Computed values

1. calcite-type ytterbium borate: r2SCAN calculated density 6.75 g/cm³, cohesive energy 6.46 eV/atom
2. Ba2SrAs2O8 [R-3m, No. 166]: r2SCAN calculated density 5.35 g/cm³, energy relative to competing phases 9 meV/atom, cohesive energy 5.15 eV/atom